Crystal & Symmetry & System & Functional & Remark & Static dielectric constant & experiment \\
\hline
SnSe & I4/m & - & PBEsol & doubtful & 17.8 & SnSe (orthorhombic, distorted NaCl, Pnma): static permittivity 45 \\
Ti₂N₂S & Cmc2₁ & [001] axis strained uniaxially by -2% & PBEsol & - & 15.3 & - \\
Li₃Ba₂TaN₄ & C2/c & - & r2SCAN & - & 17.3 & - \\
LaNb3O9 & C2 & - & r2SCAN & - & 170.0 & - \\
Cu₂HfTe₂Se & C2/m & - & r2SCAN & - & 14.7 & - \\
GaSiO₃ & P3̄1m & - & r2SCAN & - & 7.8 & - \\
RbAgSi₂ & P4/mmm & - & r2SCAN+D3(BJ) & doubtful & 6.0 & - \\
Ba₂La₃Si₃O₁₂F & P6₃/m & - & r2SCAN & - & 12.8 & - \\